First-principles data

Compound, Symmetry, Theory, Remark, Result
LaInTe2, Amm2, HSE06 with spin–orbit coupling, -, thermopower of the undoped material at 300 K assuming DOS-proportional scattering -237 μV K⁻¹; thermopower of the undoped material at 600 K assuming DOS-proportional scattering -85 μV K⁻¹; thermopower of the undoped material at 900 K assuming DOS-proportional scattering -14 μV K⁻¹
Ca3InP3, Pnma, r²SCAN with spin–orbit coupling, -, thermopower of the undoped material at 600 K assuming DOS-proportional scattering -656 μV K⁻¹; thermopower of the undoped material at 900 K assuming DOS-proportional scattering -547 μV K⁻¹
BaMg2Sn2, P4/nmm, r²SCAN with spin–orbit coupling, "The undoped crystal's own electrons and holes change the coefficient by 10 μV/K or more up to 10²¹ per cm³ at 300 K, up to 10²¹ at 600 K and up to 10²¹ at 900 K, and the second set's often at heavier doping and lower temperature too. Those values, of which some even have their sign reversed, hang on the overlap, and on giving electrons and holes the same relaxation time. r2SCAN can close a real gap. HSE06 gives these bands no gap", thermopower of the undoped material at 300 K assuming DOS-proportional scattering -1 μV K⁻¹; thermopower of the undoped material at 600 K assuming DOS-proportional scattering 2 μV K⁻¹; thermopower of the undoped material at 900 K assuming DOS-proportional scattering -2 μV K⁻¹
CeTi2O6, C2/c, r²SCAN with spin–orbit coupling, -, thermopower of the undoped material at 900 K assuming DOS-proportional scattering 997 μV K⁻¹
silver(I) arsenate, C2/c, HSE06 with spin–orbit coupling, -, thermopower of the undoped material at 900 K assuming DOS-proportional scattering -736 μV K⁻¹
InTeS, P2_1/c, HSE06 with spin–orbit coupling, -, thermopower of the undoped material at 300 K assuming DOS-proportional scattering -725 μV K⁻¹; thermopower of the undoped material at 600 K assuming DOS-proportional scattering -372 μV K⁻¹; thermopower of the undoped material at 900 K assuming DOS-proportional scattering -254 μV K⁻¹
Y2Cu2O2TeSe, P4mm, r²SCAN with spin–orbit coupling, -, thermopower of the undoped material at 900 K assuming DOS-proportional scattering -680 μV K⁻¹
inverse perovskite Ba3SiO, -, r²SCAN with spin–orbit coupling, "The undoped crystal's own electrons and holes change the coefficient by 10 μV/K or more up to 10¹⁹ per cm³ at 600 K and up to 10²⁰ at 900 K, and the second set's often at heavier doping and lower temperature too. Those values, of which some even have their sign reversed, hang on the gap, and on giving electrons and holes the same relaxation time. r2SCAN usually makes a gap too narrow. HSE06 gives these bands a gap of 0.60 eV", thermopower of the undoped material at 300 K assuming DOS-proportional scattering -646 μV K⁻¹; thermopower of the undoped material at 600 K assuming DOS-proportional scattering -314 μV K⁻¹; thermopower of the undoped material at 900 K assuming DOS-proportional scattering -204 μV K⁻¹